Computed values

With PBE, we obtain for half-Heusler NiHoSb (remark: 4f moments left out) a net magnetic moment of 0.00 μB/formula unit. With HSE06, we obtain for PbNi2Dy in Fm-3m, No. 225 (remark: another spin order may be lower) a total spin moment of 5.76 μB/formula unit.